| crystal | space group | method | result |
|---|---|---|---|
| In2WO4 | P-3m1 | r2SCAN+U | ab-plane effective electron mass 1.8 m_0; m_e* along c 1.6 m_0 |
| MnUCl6 | P-31c | r2SCAN+U+rVV10 | ab-plane effective electron mass 40 m_0 |
| LiTlSeO4 | P63 | r2SCAN | ab-plane effective electron mass 1.0 m_0; m_e* along c 0.92 m_0 |
| Rb2Sn(IO3)6 | R-3 | r2SCAN | ab-plane effective electron mass 0.97 m_0; m_e* along c 1.8 m_0 |
| Fr3KPo2 | P-4m2 | r2SCAN+rVV10 | ab-plane effective electron mass 0.26 m_0; m_e* along c 0.27 m_0 |
| C15H19NO2S | P-1 | r2SCAN+rVV10 | m_e* at 6° from a 7.7 m_0; effective mass of electrons (11° from the normal to the a–c plane) 22 m_0 |
| Sr2AgCl6 | P21/c | r2SCAN+rVV10 | effective mass of electrons at an angle of 13° to the crystallographic c axis 3.5 m_0; electron effective mass at 13° from the normal to the bc plane 11 m_0; electron mass parallel to the b-axis 17 m_0 |
| La2Th5O13 | R3m | r2SCAN | ab-plane effective electron mass 0.60 m_0 |
| Sr2ZnAsP | P21/m | r2SCAN+rVV10 | electron mass parallel to the b-axis 0.55 m_0; electron effective mass at 4° from the normal to the bc plane 0.57 m_0; effective mass of electrons at an angle of 4° to the crystallographic c axis 1.1 m_0 |
| CsEuBi | P4/nmm | r2SCAN+rVV10 | ab-plane effective electron mass 0.36 m_0; m_e* along c 0.48 m_0 |
| C14H20CoCuN4O12 | P-1 | r2SCAN+rVV10 | electron effective mass at 4° from the b axis 2.9 m_0; m_e* at 22° from a 8.3 m_0; electron effective mass at 8° from the normal to the ab plane 25 m_0 |
| C16H13FO3S | P-1 | r2SCAN+rVV10 | electron effective mass at 6° from the b axis 4.7 m_0; m_e* at 11° from a 16 m_0; electron effective mass at 9° from the normal to the ab plane 42 m_0 |